DFT results

r2SCAN+D3(BJ) run on AsTe2 (space group R-3m) finished: volume of the conventional unit cell (hexagonal axes, Z = 6) = 494.4 Å³, volume per atom = 27.47 Å³
HSEsol run on Cd4As2I3 (space group Pa-3, #205) finished: volume of the conventional unit cell (Z = 8) = 2184 Å³
GGA-PBEsol run on ordered Mg0.25Zn0.75Te (space group P-4m2, #115) finished: volume of the conventional unit cell = 233.6 Å³, number of atoms in the cell = 8
r2SCAN+SOC run on TaVMo (space group Imma, #74) finished: volume of the conventional unit cell = 190.9 Å³, number of atoms in the cell = 12
GGA-PBEsol run on TiNi2Si6 (space group P-3m1) finished: volume of the conventional unit cell (9 atoms) = 125.8 Å³
HSE run on MgLaNi2Bi2 (space group P-3m1, #164) finished: volume of the conventional unit cell (Z = 1) = 127.5 Å³, volume per atom = 21.25 Å³
GGA-PBEsol run on CdZnSSe (space group P3m1, #156) finished: volume of the conventional unit cell = 188.7 Å³, number of formula units Z = 2
GGA-PBEsol run on TiVMoC2 (space group R3m, #160) finished: volume of the conventional unit cell (hexagonal axes) = 163.4 Å³, number of formula units Z = 3, volume per atom = 10.89 Å³
PBEsol+D3(BJ) run on ordered CdTe0.25Se0.5S0.25 (space group P-42m, #111) finished: volume of the conventional unit cell = 222.7 Å³, number of atoms in the cell = 8
PET-OMat-S (machine-learned potential) run on C40 NbSi2 (space group P6422) finished: volume of the conventional unit cell (Z = 3) = 133.2 Å³
DFT-LDA run on Ga2GeTe (space group I-42d, #122) finished: volume of the conventional unit cell (16 atoms) = 409.0 Å³
GGA-PBEsol run on Sn3Ge8Si (space group P3m1, #156) finished: volume of the conventional unit cell (Z = 1) = 304.5 Å³
r²SCAN run on CaCo2In5 (space group Immm, #71) finished: volume of the conventional unit cell = 349.4 Å³, number of formula units Z = 2, volume per atom = 21.84 Å³
r2SCAN+rVV10 run on La2Rh3Bi (space group R-3m, #166) finished: volume of the conventional unit cell (hexagonal axes) = 373.7 Å³, number of atoms in the cell = 18
rigid-ion Morse (force field) run on SrCaZrTiO6 (space group I-4, #82) finished: volume of the conventional unit cell = 253.4 Å³, number of formula units Z = 2
GGA-PBEsol run on Mg3ZnGe2O8 (space group P-3m1, #164) finished: volume of the conventional unit cell = 154.3 Å³, number of formula units Z = 1, volume per atom = 11.02 Å³
GGA-PBE run on BiNbTe2 (space group P-3m1, #164) finished: volume of the conventional unit cell (Z = 1) = 112.3 Å³
HSE run on WNbSi2 (space group P4mm, #99) finished: volume of the conventional unit cell (Z = 1) = 58.55 Å³
LAK run on diplatinum silicide (Pt2Si) (space group I4/mmm, #139) finished: volume of the conventional unit cell = 95.13 Å³, number of atoms in the cell = 6, volume per atom = 15.86 Å³
r2SCAN+rVV10 run on Z-phase TaCrN (space group P4/nmm, #129) finished: volume of the conventional unit cell = 65.97 Å³, number of atoms in the cell = 6
MACE-MPA-0 (machine-learned potential) run on Cu2CdSiS3Se (space group Cm, #8) finished: volume of the conventional unit cell = 328.2 Å³, number of formula units Z = 2, volume per atom = 20.51 Å³
r²SCAN run on YPaO4 (space group R-3m, #166) finished: volume of the conventional unit cell (hexagonal axes) = 477.0 Å³, number of formula units Z = 6
r²SCAN run on CsHf(OH)5 (space group P-1, #2) finished: volume of the conventional unit cell (Z = 2) = 287.3 Å³
r²SCAN run on FeP2O6 (space group I-42m, #121) finished: volume of the conventional unit cell = 640.8 Å³, number of atoms in the cell = 36